| compound | symmetry | system | method | remark | result |
|---|---|---|---|---|---|
| O3-LiVO$_{2}$ | - | - | RPBE | in its own antiferromagnetic order | net magnetization 0.0 Bohr magnetons per atom |
| delta-NbNi$_{3}$ | - | +1% uniaxial strain along [010] | PET-OMAD-S (machine-learned potential) | - | min. optical phonon freq. at Γ (imag. as negative) 143.5 1/cm |
| skutterudite CeFe4P12 | - | phosphorus vacancy (V_P) | r2SCAN with HSE06 band edges | - | no. of unpaired e⁻ (charge +2) 1 |
| MgHgO2 | P63/mmc | - | DFT-PBEsol | doubtful: two programs disagree under PBEsol | min. optical phonon freq. at Γ (imag. as negative) 33.11 1/cm |
| Fr$_{2}$AgBr$_{4}$ | #139 | - | r2SCAN+rVV10 | - | average Fr Bader charge 0.85 e; average Ag Bader charge 0.66 e; average Br Bader charge -0.59 e |
| BaPt2Pb2 | P21/m | - | DFT (r2SCAN) | - | compression modulus 75 GPa |
| LiCo$_{3}$Ga$_{4}$ | #229 | - | DFT (r2SCAN) | - | net magnetization 0.0 Bohr magnetons per atom |
| luzonite-type InGa3P4 | P-43m | P 2p3/2 core level | hybrid DFT (HSE06) | - | binding energy E$_{B}$ (E$_{VBM}$ = 0) 127.91 eV |
| InGaSTe$_{2}$ | #9 | -1.5% biaxial strain in the (001) plane | DFT (r2SCAN) | - | a 12.43 Å; cell length b 7.117 Å; length of lattice vector c 8.169 Å; theoretical density 5.031 g/cm^3; average distance from each atom to its closest neighbor 2.429 Å; minimum first-shell coordination distance d$_{min}$ of Te 2.639 Å |
| NaAlSi3O8 | Pc | - | DFT (r2SCAN) | - | 3p-projected electron count per Al site in the occupied bands 0.7; band center ε_3p − E$_{VBM}$ of occupied Al states -3.19 eV; 3p-projected electron count per Si site in the occupied bands 0.9; band center ε_3p − E$_{VBM}$ of occupied Si states -4.32 eV; 2p-projected electron count per O site in the occupied bands 5.2; band center ε_2p − E$_{VBM}$ of occupied O states -2.46 eV |
| MgPd$_{6}$Sb | #123 | - | DFT (r2SCAN) | - | ρλ product along the least favorable axis 17.0 ×10⁻¹⁶ Ω m² |
| Mg4IrPdGe2 | P-6m2 | - | DFT-PBEsol | - | c$_{33}$ 149.5 GPa; c$_{44}$ 52.76 GPa; isotropic Poisson ratio (VRH) 0.254; longitudinal sound speed in the polycrystalline material 5.174 km/s; transverse sound velocity v$_{t}$ of the polycrystalline aggregate 2.972 km/s; Debye temperature Θ$_{D}$ from the average sound velocity 379.6 K |
| Pt5NiAl9 | P3m1 | - | DFT (r2SCAN) | - | a 4.177 Å; length of lattice vector c 15.46 Å |
| YAs on a CdS(000-1) substrate | - | - | r2SCAN with HSE06 band edges | this method failed a lab check: a barrier's change between two contacts on one III–V crystal; this method failed a lab check: a barrier's change between two nitrides or other such compounds on Si or Ge | n-type barrier height 1.06 eV; p-type barrier height 1.10 eV |
| ThOs$_{2}$Si$_{2}$ | #139 | - | DFT (r2SCAN) | - | shear modulus μ 104 GPa; Young's modulus (Y) 265 GPa; Poisson's ratio σ 0.27; theoretical density 12.8 g/cm^3; K 190 GPa; universal anisotropy index (5G_V/G$_{R}$ + K$_{V}$/K$_{R}$ − 6) 0.13 |
| Ba3Al2Ge4 | C2/m | - | DFT (r2SCAN) | - | C$_{11}$ 70.0 GPa; C$_{12}$ 37.9 GPa; C$_{13}$ 19.8 GPa; C$_{22}$ 98.9 GPa; C$_{23}$ 13.6 GPa; C$_{33}$ 110 GPa |
| Ta$_{2}$MnS$_{2}$Se$_{4}$ | #156 | spins alternating (0001) planes | rev-vdW-DF2 | - | theoretical density 7.025 g/cm^3; average distance from each atom to its closest neighbor 2.518 Å |
| Rb$_{4}$GeS$_{4}$ | #137 | - | r2SCAN+rVV10 shifted to the HSE06 gap | - | n$_{∞}$ 1.88; optical permittivity ε$_{opt}$ 3.54; n(589 nm) 1.94; Δn(λ → ∞) 0.012; Δn at 589 nm 0.013; Abbe value 21 |
| NaLiBi | #189 | - | r2SCAN+rVV10 | - | net magnetization 0.0 Bohr magnetons per atom |
| C2H9BKN | P21/c | B vacancy, in equilibrium with the phases into which the crystal would decompose | r2SCAN+rVV10 with HSE06 band edges | - | charge-state +1 formation energy (E$_{F}$ at the VB maximum) -1.49 eV; charge-state 0 formation energy (E$_{F}$ at the VB maximum) 1.38 eV; charge-state -1 formation energy (E$_{F}$ at the VB maximum) 5.22 eV |
| Nb$_{2}$Se$_{3}$(10-1) deposited on CoSi$_{2}$(111) | - | - | r2SCAN+rVV10 | - | work of separation 0.718 J/m2; smallest cross-interface atomic separation 2.36 Å; work function of Nb$_{2}$Se$_{3}$ minus that of CoSi$_{2}$ -0.364 eV |
| VRu$_{3}$ | #221 | - | PBEsol+DMFT | - | largest lasting magnetic moment of any d shell in the paramagnetic regime 0.160 μB; largest instantaneous d-electron local moment 1.831 μB; QP mass enhancement 1.218 |
| CdI2-type manganous iodide | - | - | B3LYP | it relaxed far from the starting structure; in its own antiferromagnetic order | net magnetization 0.0 Bohr magnetons per atom |
| Li$_{3}$As$_{4}$O$_{12}$ | #2 | (001) surface | HSE06, as a correction to r2SCAN+rVV10 | - | surface IP_HSE06 10.13 eV; HSE06 electron affinity of the most stable surface 8.17 eV |
| Ta$_{2}$Nb$_{3}$ | #139 | - | r2SCAN+SOC | - | near-Fermi-level density of states (DOS, window half-width ≈ 0.2 eV) 1.429 states/eV per atom |
| BaLaCuCoO$_{5}$ | #99 | - | hybrid DFT (HSE06) | - | largest sphere-integrated Co moment magnitude 2.79 μB; largest sphere-integrated Cu moment magnitude 0.69 μB; largest sphere-integrated O moment magnitude 0.34 μB |
| NaSi$_{2}$N$_{3}$ | #36 | at 300 K | DFT (r2SCAN) | - | Λ$_{median}$ of heat-carrying phonons 190 nm; median group velocity of heat-carrying phonons 5.4 km/s; median heat-carrier lifetime 25 ps |
| Pb$_{2}$SnF$_{8}$ | #12 | - | DFT-PBEsol | - | calculated E$_{gap}$ 3.8 eV |
| La2NiRhO6 | P21/c | - | r2SCAN+U | - | m$_{e}$*[010] 8.1 m_0; electron m* at 2° relative to the c axis 14 m_0 |
| AgH$_{4}$WNTe$_{4}$ | #82 | - | PET-OMAD-S+D3(BJ) (machine-learned potential) | without LO-TO splitting | highest optical phonon frequency at Γ 3190 1/cm |
| SrFe$_{3}$Ge$_{2}$ | #194 | - | DFT (r2SCAN) | - | ρλ product along the least favorable axis 78.4 ×10⁻¹⁶ Ω m² |
| Cd$_{2}$SeS | #156 | - | Boltzmann equation in r2SCAN | - | wave-like tunneling fraction of the lattice thermal conductivity at 300 K from the Boltzmann transport equation with r2SCAN 0.71 %; κ$_{ph}$ anisotropy (most conductive over least conductive direction) at T = 300 K in r2SCAN 1; κ$_{lat}$ along the lowest-conductivity axis (T = 300 K, r²SCAN) 8.04 W/(m·K); mean relative phonon linewidth at 300 K (r2SCAN) 2.0 %; lattice thermal conductivity (κ$_{xx}$ + κ$_{yy}$ + κ$_{zz}$)/3 at 300 K (r2SCAN, BTE) 8.05 W/(m·K) |